Within r²SCAN, CaAgZn (Pnma) is found to have a total magnetic moment per formula unit of 0.00 μB.